Computed values

| formula | space group | theory | result | experimental value |
|---|---|---|---|---|
| trigonal cobalt hexafluorosilicate (CoSiF₆) | P312, trigonal | r2SCAN+U | mass per unit volume 3.97 g/cc; decomposition energy (negative if stable) 26 meV per atom | - |
| cubic LuOs₂Ge | Fm3̄m, cubic | r2SCAN meta-GGA | mass per unit volume 16.44 g/cc; decomposition energy (negative if stable) 525 meV per atom; cohesive energy Ec 6.06 eV/atom; total density of states (TDOS) at EF 0.84 per eV per atom | - |
| tetragonal HfWN | P4/nmm, tetragonal | r2SCAN meta-GGA | mass per unit volume 15.75 g/cc; cohesive energy Ec 7.58 eV/atom; total density of states (TDOS) at EF 0.42 per eV per atom | - |
| Ag4O(SeO4) | I-4 | r2SCAN meta-GGA | mass per unit volume 6.15 g/cc; decomposition energy (negative if stable) 39 meV per atom; cohesive energy Ec 3.19 eV/atom | - |
| tetragonal SrNi₂Si₄ | I4/mmm, tetragonal | r2SCAN meta-GGA | mass per unit volume 4.06 g/cc; cohesive energy Ec 4.54 eV/atom; total density of states (TDOS) at EF 0.50 per eV per atom | - |
| orthorhombic LiBeH₃ | C222₁, orthorhombic | r2SCAN meta-GGA | mass per unit volume 0.68 g/cc; decomposition energy (negative if stable) 27 meV per atom; cohesive energy Ec 2.73 eV/atom | - |
| LaZrPt | I4/mmm | GGA-PBE | mass per unit volume 9.33 g/cc; decomposition energy (negative if stable) 86 meV per atom; cohesive energy Ec 6.04 eV/atom; total density of states (TDOS) at EF 1.34 per eV per atom | - |
| hexagonal PbTaSe₂ | P6̄m2, hexagonal | r2SCAN meta-GGA | mass per unit volume 9.68 g/cc; decomposition energy (negative if stable) 73 meV per atom; cohesive energy Ec 4.65 eV/atom; total density of states (TDOS) at EF 0.38 per eV per atom | - |
| Sr3I2Cl4 | R-3m | r2SCAN+rVV10 | mass per unit volume 3.58 g/cc; decomposition energy (negative if stable) 38 meV per atom; cohesive energy Ec 4.14 eV/atom | - |
| tetragonal Cu₂SnBr₂F₄ | I4/mmm, tetragonal | r2SCAN+rVV10 | mass per unit volume 5.08 g/cc; cohesive energy Ec 3.61 eV/atom | - |
| hexagonal Ni₅Sb | P6̄2m, hexagonal | r2SCAN meta-GGA | mass per unit volume 9.71 g/cc; cohesive energy Ec 4.33 eV/atom; total density of states (TDOS) at EF 0.862 per eV per atom | - |
| rhombohedral TlPb₃S₃F | R3m, rhombohedral | r2SCAN+rVV10 | mass per unit volume 7.86 g/cc; decomposition energy (negative if stable) 25 meV per atom; cohesive energy Ec 3.68 eV/atom | - |
| Tl2PbBr4 | Cc | r2SCAN+rVV10 | mass per unit volume 6.98 g/cc; cohesive energy Ec 2.95 eV/atom | - |
| magnesite (magnesium carbonate) | R3̄c, rhombohedral | r2SCAN meta-GGA | mass per unit volume 3.04 g/cc; decomposition energy (negative if stable) -149 meV per atom | density = 2960 kg/m³ (298 K) |
| monoclinic VCoB₈ | P2₁/c, monoclinic | GGA-PBE | mass per unit volume 4.35 g/cc; decomposition energy (negative if stable) 126 meV per atom; cohesive energy Ec 6.22 eV/atom; total density of states (TDOS) at EF 0.37 per eV per atom | - |
| RbSrLaI6 | P312 | r2SCAN+rVV10 | mass per unit volume 3.77 g/cc; decomposition energy (negative if stable) 93 meV per atom; cohesive energy Ec 3.49 eV/atom | - |
| rhombohedral La₂MnVO₆ | R3̄, rhombohedral | r2SCAN+U | mass per unit volume 6.43 g/cc; decomposition energy (negative if stable) 7 meV per atom | - |
| trigonal LaMgCuP₂ | P3m1, trigonal | r2SCAN meta-GGA | mass per unit volume 4.65 g/cc; decomposition energy (negative if stable) -16 meV per atom; cohesive energy Ec 4.32 eV/atom | - |
| cubic CoBeP | F4̄3m, cubic | r2SCAN meta-GGA | mass per unit volume 4.96 g/cc; cohesive energy Ec 4.18 eV/atom; total density of states (TDOS) at EF 0.627 per eV per atom | - |
| tetragonal MnRuRhAs | P4/nmm, tetragonal | r2SCAN meta-GGA | mass per unit volume 10.01 g/cc; cohesive energy Ec 4.77 eV/atom; total density of states (TDOS) at EF 0.288 per eV per atom | - |
| ZrSnF6 | P2/c | r2SCAN+rVV10 | mass per unit volume 5.01 g/cc; decomposition energy (negative if stable) -6 meV per atom; cohesive energy Ec 5.32 eV/atom | ZrSnF6 (phase not stated): density = 4.21 g/cm³ (298 K) |
| orthorhombic K₃AgCrO₅ | Cmcm, orthorhombic | r2SCAN+U | mass per unit volume 3.14 g/cc | - |
| tetragonal MgTi₂VPd₂ | P4/mmm, tetragonal | r2SCAN meta-GGA | mass per unit volume 6.82 g/cc; decomposition energy (negative if stable) 0 meV per atom; cohesive energy Ec 4.47 eV/atom; total density of states (TDOS) at EF 0.73 per eV per atom | - |
| monoclinic NaCaScO₃ | C2, monoclinic | r2SCAN meta-GGA | mass per unit volume 3.56 g/cc; decomposition energy (negative if stable) 30 meV per atom; cohesive energy Ec 5.74 eV/atom | - |
| rhombohedral MnCr₃Te₆ | R3̄, rhombohedral | GGA-PBE | mass per unit volume 6.32 g/cc; cohesive energy Ec 3.27 eV/atom; total density of states (TDOS) at EF 0.39 per eV per atom | - |
| monoclinic Y₃RhTe₄ | Cc, monoclinic | r2SCAN+rVV10 | mass per unit volume 6.92 g/cc; decomposition energy (negative if stable) 40 meV per atom; cohesive energy Ec 5.09 eV/atom | - |
| Cu2S | P43212 | r2SCAN meta-GGA | mass per unit volume 6.05 g/cc; decomposition energy (negative if stable) 25 meV per atom; cohesive energy Ec 3.78 eV/atom | density = 5.93 g/cm³ (tetragonal, quenched high-pressure form, specific gravity); Cu2S (phase not stated): cohesive energy = 3.55 eV per atom (heats of formation) |
| KNaFeO3 | C2/c | r2SCAN+U | mass per unit volume 3.40 g/cc; decomposition energy (negative if stable) -16 meV per atom | - |
| rhombohedral CaMg₃Te₄ | R3̄m, rhombohedral | r2SCAN+rVV10 | mass per unit volume 4.72 g/cc; decomposition energy (negative if stable) 33 meV per atom; cohesive energy Ec 3.43 eV/atom | - |
| tetragonal potassium tetrachloroplatinate (K₂PtCl₄) | P4/mmm, tetragonal | r2SCAN+rVV10 | mass per unit volume 3.52 g/cc; decomposition energy (negative if stable) 16 meV per atom; cohesive energy Ec 3.50 eV/atom | density = 3.38 g/cm³ |
| orthorhombic RbTe | Pmma, orthorhombic | r2SCAN+rVV10 | mass per unit volume 4.72 g/cc; decomposition energy (negative if stable) 32 meV per atom; cohesive energy Ec 2.67 eV/atom | - |
| InAsF6 | R-3 | r2SCAN+rVV10 | mass per unit volume 4.37 g/cc; decomposition energy (negative if stable) 281 meV per atom; cohesive energy Ec 3.67 eV/atom | - |